{"formula": "molybdenum triselenide", "sg": "P6322", "xc": "DFT-LDA", "conventional cell volume [Å³]": 175.4, "number of atoms in the cell": 8}